DFT results

| formula | space group | system | method | remark | result |
|---|---|---|---|---|---|
| SrMgAg₄In₂ | R3̄m, no. 166 | - | DFT-r2SCAN | - | average volume per atom 22.3 Å³/atom |
| C₁₄H₁₆FeN₂O₆ | P2₁/c, no. 14 | - | r2SCAN+rVV10 | - | Pugh's ductility index (B/G) 2.54; speed of sound (longitudinal) 4.45 km/s; S-wave velocity V_S 2.26 km/s; Debye sound velocity v_D 2.54 km/s; θ_D 364 K; minimum phonon thermal conductivity 1.2 W m⁻¹ K⁻¹ |
| HgSb₂ | Cmcm, no. 63 | - | r2SCAN+rVV10 | - | formation enthalpy 0.06 eV atom⁻¹ |
| (101) TiAl3-type TaGa₃ surface | - | terminated by half a plane of Ga over Ga and Ta | DFT-r2SCAN | - | mean of the two principal surface stresses (tension positive) 2.2 N/m |
| HfO₂ (hafnium oxide) | Pca2₁, no. 29 | nickel interstitial, in the growth that favours it most | r2SCAN with HSE06 band edges | further charges may be stable | energy of formation for net charge +4 with the electron chemical potential at the VBM -4.18 eV; energy of formation for net charge +3 with the electron chemical potential at the VBM -3.52 eV; energy of formation for net charge +2 with the electron chemical potential at the VBM -2.45 eV; energy of formation for net charge 0 with the electron chemical potential at the VBM 4.08 eV; energy of formation for net charge -1 with the electron chemical potential at the VBM 9.25 eV |
| (110) Sr₂AgBi surface | Fm3̄m, no. 225 | 5.6 Å film | DFT-HSE06 | - | theoretical E_gap 0.26 eV |
| (010) orthorhombic zinc germanium nitride surface | Pna2₁, no. 33 | 16.0 Å film | DFT-HSE06 | - | surface electron affinity (EA) 3.90 eV |
| Sn4S3Te | C2/m | - | DFT-PBEsol | - | average volume per atom 25.3 Å³/atom |
| Ca₄MgNb₃N₈ | R3̄m, no. 166 | - | DFT-r2SCAN | - | 4d orbital population per Nb atom (occupied states) 3.0; band center ε_4d − E_F of occupied Nb states -4.52 eV; 2p orbital population per N atom (occupied states) 4.4; band center ε_2p − E_F of occupied N states -3.63 eV |
| NiPdV₂O₈ | P3̄m1, no. 164 | at 600 K | r2SCAN+U | - | force from third-order IFCs as % of that from second-order IFCs at classical thermal displacements 22; four-phonon percentage of the total scattering rate of heat-carrying phonons 11; percentage of κ_lat carried by phonon coherences 11 |
| YTaGe | P4/nmm, no. 129 | - | DFT-PBEsol | - | bulk modulus K 115 GPa |
| SrFeCr₂O₈ | C2/m, no. 12 | - | r2SCAN+U | has imaginary modes; without LO-TO splitting | maximum zone-center phonon frequency (no LO-TO splitting) 965 cm⁻¹ |
| TiPtAuAl | F-43m | - | DFT-r2SCAN | - | PDOS(E_F) of titanium 3d orbitals per eV per atom of Ti 1.37; PDOS(E_F) of platinum 5d orbitals per eV per atom of Pt 0.31; PDOS(E_F) of gold 5d orbitals per eV per atom of Au 0.17; PDOS(E_F) of aluminum 3p orbitals per eV per atom of Al 0.34 |
| Na₃Bi₃PaSe₈ | R3̄m, no. 166 | - | r2SCAN+rVV10 | - | electron effective mass for density of states calculations 0.52 mₑ; effective density of states in the conduction band at 300 K 9.5e+18 cm^-3; CB1–CB2 separation within the CBM spin channel 0.14 eV; hole effective mass 46 mₑ; density of states effective mass of holes 14 mₑ; effective density of states for holes at T = 300 K 1.3e+21 cm^-3 |
| CdAl4P4Te | R3m | +1% uniaxial strain along [11-20] | SevenNet-0 (machine-learned potential) | - | lowest ω_opt(Γ) (< 0 if imaginary) 30.66 cm⁻¹ |
| Ru2AlSn | P4/mmm | - | PET-OMAD-S (machine-learned potential) | - | bulk modulus K 199 GPa |